DFT results

- Ba₆InGe₂ [Immm]: DFT-r2SCAN energy above the ground-state hull 63 meV per atom, cohesive energy of the solid 3.00 eV/atom, Fermi-level density of states 0.74 per eV per atom, bare electronic specific heat coefficient γ 15.66 mJ/(mol K²), density 4.63 g/cm3
- Zr₂Ir₃Si₄ [Cmce]: DFT-r2SCAN energy above the ground-state hull 14 meV per atom, cohesive energy of the solid 6.70 eV/atom, Fermi-level density of states 0.28 per eV per atom, bare electronic specific heat coefficient γ 6.03 mJ/(mol K²), density 10.6 g/cm3, formation enthalpy with spin-orbit coupling -0.974 eV/atom